DFT results

Formula  Space group  Theory  Result
tetragonal Y5AlTe4  I4/m, tetragonal  r²SCAN+rVV10  stiffness matrix element C16 18.9 GPa
orthorhombic CaNiRh  Imma, orthorhombic  DFT-r2SCAN  stiffness matrix element C44 57.6 GPa; stiffness matrix element C55 68.8 GPa; stiffness matrix element C66 43.8 GPa
monoclinic Ag2Au3S3  C2, monoclinic  r²SCAN+rVV10  stiffness matrix element C44 5.6 GPa; stiffness matrix element C55 27.3 GPa; stiffness matrix element C66 10.4 GPa; stiffness matrix element C15 24.5 GPa; stiffness matrix element C25 6.5 GPa; stiffness matrix element C35 1.4 GPa
monoclinic C7H5AgN2  P2_1/c, monoclinic  r²SCAN+rVV10  stiffness matrix element C46 -0.3 GPa